Computed values

Q: What does GLLB-SC give for FeSeS (Pmn21)?
A: The calculated bandgap energy is 1.21 eV.